- In4S4TeSe (Imm2), +4.5% [010]/[001] shear strain: DFT (r2SCAN) calculated smallest direct gap 1.973 eV
- Pr4CoSn8 (Pmm2): DFT (r2SCAN) (remark: 4f moments left out) net magnetic moment 0.00 μB per atom